According to HSE06, an O monovacancy (VO) in a-O71.43Nb28.57 (site average at E_F = E_v, μ from the O2 molecule) (remark: this method failed its lab check; a learned potential made the glass) has an E_f (q = +2) of -3.64 eV and an E_f (q = +1) of 0.19 eV.
At the r2SCAN level, Na at an interstitial site (Na_i) in a-Al50N50 (site-averaged, E_F at the VBM, referenced to bcc Na) (remark: the same calculation in HSE06 failed its lab check in oxides; a learned potential made the glass) shows an E_f (q = +1) of -0.31 eV and an E_f (q = 0) of 2.10 eV.